Crystal & Space group & System & Theory & Mean surface energy [J/m²] & Mean tensile surface stress averaged over directions [N/m] \\
\hline
(20-1)-oriented Ag$_{2}$InGaTe$_{2}$Se$_{2}$ surface & C2, no. 5 & top layer AgInTe$_{2}$, then AgGaSe$_{2}$ and, on the other side, top layer AgGaSe$_{2}$, then AgInTe$_{2}$ & r²SCAN+rVV10 & 0.42 & 0.6 \\
(111)-oriented full-Heusler Fe$_{2}$NbAl surface & Fm-3m, no. 225 & top layer Fe, then Al and, on the other side, top layer Nb, then Fe & r2SCAN & 3.52 & 2.8 \\
(100)-oriented CaPt$_{4}$Au surface & F-43m, no. 216 & top layer Au, then 2 Pt and, on the other side, top layer 2 Pt, then Ca & r2SCAN & 1.50 & 1.5 \\
(11-20)-oriented Fe$_{6}$Al$_{2}$B surface & P-62m, no. 189 & top layer Fe, then 2 Fe and Al$_{2}$B and, on the other side, top layer Fe, then 2 Fe & r2SCAN & 2.21 & 2.9 \\
(110)-oriented Ti$_{3}$WIr$_{2}$ surface & Cmmm, no. 65 & top layer half a plane of Ir, then Ti and W and, on the other side, top layer half a plane of Ir, then Ti and Ir & r2SCAN & 2.90 & 3.0 \\
C15 LuFe2 & Fd-3m & (110) surface, ending in Fe over LuFe and, on the other side, ending in LuFe over Fe & r2SCAN & 1.83 & 0.6 \\
MnFeCo6 & Amm2 & (001) surface, ending in MnCo3 over FeCo3 and, on the other side, ending in FeCo3 over MnCo3 & r2SCAN & 2.41 & 2.1 \\
(01-15)-oriented Li$_{4}$Ta$_{3}$NbO$_{12}$ surface & R3, no. 146 & top layer O (out of LiO$_{2}$), then Ta, LiO$_{2}$, O and Nb and, on the other side, top layer O, then LiO (out of LiO$_{2}$), Ta, O, LiO$_{2}$, Ta, O, LiO$_{2}$ and Nb & r2SCAN & 1.48 & -0.8 \\